Computed values

hexagonal Zr$_{9}$W$_{4}$Ni [#194] / DFT-r2SCAN / E$_{f}$ -0.10 eV atom⁻¹
Au2In3 [P63/mmc] / WC (remark: doubtful: it includes the strain energy of another functional's geometry) / E$_{f}$ -0.26 eV atom⁻¹
BeHgTe₂ [I4̄2d, no. 122] / HSE06+D3 / E$_{f}$ -0.31 eV atom⁻¹
TcMo₂TaS₈ [Cmcm, no. 63] / HSE06+D3 / E$_{f}$ -1.02 eV atom⁻¹
Y4BBr6 [C2/c] / r²SCAN+rVV10 / E$_{f}$ -1.76 eV atom⁻¹
Ru2TiGe [Fm-3m] / vdW-DF-cx / E$_{f}$ -0.72 eV atom⁻¹
trigonal VPt$_{3}$Se$_{4}$Te$_{4}$ [#156], spins ferromagnetic / DFT-r2SCAN (remark: doubtful: it includes the strain energy of another functional's geometry) / E$_{f}$ -0.42 eV atom⁻¹
tetragonal Y$_{3}$Cu$_{4}$As$_{4}$O$_{2}$ [#139] / DFT-r2SCAN / E$_{f}$ -1.44 eV atom⁻¹
hexagonal Ca$_{2}$NiZn$_{2}$P$_{3}$ [#194] / DFT-r2SCAN / E$_{f}$ -0.90 eV atom⁻¹
Y8SiSe3S3 [R-3m] / DFT-r2SCAN / E$_{f}$ -1.88 eV atom⁻¹
monoclinic Li$_{4}$ScCrO$_{6}$ [#5] / r²SCAN+U / E$_{f}$ -2.47 eV atom⁻¹
tetragonal ordered Ga$_{0.5}$Al$_{0.5}$Sb [#115] / DFT-r2SCAN / E$_{f}$ -0.25 eV atom⁻¹
rhombohedral Y$_{6}$N [#148] / DFT-r2SCAN / E$_{f}$ -0.52 eV atom⁻¹
tetragonal Ta$_{2}$WTi$_{2}$ [#107] / DFT-HSE06 (remark: doubtful: it includes the strain energy of another functional's geometry) / E$_{f}$ 0.12 eV atom⁻¹
tetragonal Ni$_{3}$Zn [#139] / vdW-DF (remark: doubtful: it includes the strain energy of another functional's geometry) / E$_{f}$ -0.12 eV atom⁻¹
TaAu5 [C2/m] / DFT-r2SCAN / E$_{f}$ 0.01 eV atom⁻¹